Computed values

RbZn<sub>2</sub>VMoO<sub>8</sub> (space group C2/c); r²SCAN; M<sub>tot</sub> 0.00 μB per formula unit